DFT-r2SCAN predicts that NbRu3P2 (Pmc21) has a niobium 4d density of states at the Fermi energy per eV per niobium atom of 1.18, a ruthenium 4d density of states at the Fermi energy per eV per ruthenium atom of 0.66 and a phosphorus 3p density of states at the Fermi energy per eV per phosphorus atom of 0.12.
DFT-HSE06 predicts that lanthanum aluminum oxide (La4Al2O9) (#14) has a magnetization M of 0.00 Bohr magnetons per atom.
r2SCAN shifted to the HSE06 gap gives praseodymium samarium nitride (Pr2SmN3) (#164) (remark: 4f levels left out) a calculated blueshift of the absorption onset from the bandgap of 0.13 eV, a photon energy at which the direct absorption coefficient reaches 10 μm⁻¹ of 0.76 eV, an α at 589 nm (direct transitions only) of 24 per μm and an ideal solar conversion efficiency of a 0.5 micron thick PV cell without phonon-assisted absorption of 16.5 %.
DFT-r2SCAN gives intermetallic Zr2Rh2Ga (#71) a reflectance at a wavelength of 450 nm of 46 %, a reflectance at a wavelength of 550 nm of 45 %, a reflectance at a wavelength of 633 nm of 54 % and a reflectance at a wavelength of 650 nm of 56 %.